Simulation summary

We ran r²SCAN+rVV10 on Tl2MgCl4 (space group I-42m) and found that its density is 4.80 g cm⁻³ and its energy of cohesion is 3.27 eV atom⁻¹. We ran LAK on a (110) slab of HfMoN2O2 (space group #12) (11.2 Å film) (remark: doubtful: the cells may differ in a second way, such as a distortion that only some of them made, so their differences needn't come from the stated change) and found that its calculated direct gap E_g,dir is 1.958 eV. We ran GGA-PBE on AgCuAu2Sn2 (space group Immm) (-1% biaxial strain in the (010) plane) and found that its maximum first-shell bond length around tin is 3.113 Å and its strain perpendicular to the (010) plane is 1.289 %. We ran r²SCAN on Li6BiSb (space group #59) (2 + 2 superlattice) (remark: doubtful) and found that its a is 4.670 Å.